Calculated properties

According to HSE, CaSeO4 [I-4] has a unit cell volume of 318.9 Å³ and a number of atoms in the cell of 12.